compound & space group & functional & cell volume V (Z = 1) [Å³] & volume per atom [Å³] \\
\hline
Ca₅ZnO₆ & P6̄m2, #187 & rigid-ion Morse (force field) & 191.7 & 15.98 \\